We ran r²SCAN on Ba2Pt6GaP in R-3m and found that its cell volume per atom is 21.1 Å³/atom.
When LaBiO3 in R3c is calculated with r²SCAN, the energy above the hull (EAH) is 83 meV per atom, the cohesive energy (E_coh) is 5.40 eV/atom, the mass per unit volume is 7.68 g/cc and the formation energy with SOC is -2.369 eV/atom.
When C5H12ClNO2 in P2_1 is calculated with r2SCAN+rVV10, the calculated energy band gap is 5.48 eV.
We ran HSE on substitutional S on the C site (S_{C}) in Mo2PtC in P-3m1 (1 in every 9 substituted) and found that its DOS within ~0.4 eV of EF is 0.567 states/eV per atom.